Calculated properties

At the r2SCAN meta-GGA level, IrRhFe3 (No. 63) shows a mean Bader basin volume (Fe) of 10.5 Å³, a mean Bader basin volume (Rh) of 15.8 Å³ and a mean Bader basin volume (Ir) of 18.6 Å³. At the r2SCAN meta-GGA level, InZn8Ca3 (No. 160) shows a mean Bader basin volume (Ca) of 14.1 Å³, a mean Bader basin volume (Zn) of 20.0 Å³ and a mean Bader basin volume (In) of 25.9 Å³. At the r2SCAN meta-GGA level, RhAgTl2F6 (No. 225) shows a mean Bader basin volume (Tl) of 27.6 Å³, a mean Bader basin volume (Ag) of 16.9 Å³, a mean Bader basin volume (Rh) of 11.7 Å³ and a mean Bader basin volume (F) of 13.2 Å³. According to r2SCAN meta-GGA, RuTa2Sc (No. 71) has a mean Bader basin volume (Sc) of 10.3 Å³, a mean Bader basin volume (Ta) of 18.5 Å³ and a mean Bader basin volume (Ru) of 22.3 Å³.